First-principles data

Sn₅Se₄ (space group P2₁/c)
functional: r2SCAN+rVV10
formation energy from the elements: -0.33 eV per atom